1. tetragonal CuIn₅Se₄S₄ [#111]: AMSET without the carriers' screening of phonons (r²SCAN's bands fitted to HSE06's, with spin-orbit coupling) fraction of electron scattering due to polar phonons in the pure crystal at 600 K 97 %, ratio of the maximum n-type power factor along the best axis to the worst-axis power factor at the same carrier concentration (AMSET, 600 K) 1.1, n-type PF_max at 600 K (AMSET, best axis) 4.2 μW/(cm K²), electrical conductivity at an electron concentration of 10¹⁹ cm⁻³ and 600 K (AMSET) 110 S/cm, μe (n = 10¹⁹ cm⁻³, 600 K, AMSET) 69 cm2/V·s